First-principles data

Formula	Symmetry	Theory	Remark	Theoretical E_g [eV]
CaSe3	Cmcm	r2SCAN	doubtful: the gap is so narrow that the bands may be crossed or inverted	0.0
Tl2MgUSe4	#10	HSE06	-	1.7
K2SeS5	#1	HSE06	-	2.1
Ca27Po2S25	Immm	r2SCAN	-	2.1